HSE06+D3 run on ZrTeSe4 [C2/m] finished: unit cell volume = 325.3 Å³, number of formula units Z = 2
optB86b-vdW run on NbLiF6 [P-31c] finished: unit cell volume = 230.6 Å³, number of atoms in the cell = 16
r2SCAN+rVV10 run on InSiPS [Pmn2_1] finished: unit cell volume (Z = 2) = 188.2 Å³
DFT (PBEsol) run on MgCdZn3Se5 [Imm2] finished: unit cell volume = 483.5 Å³, number of formula units Z = 2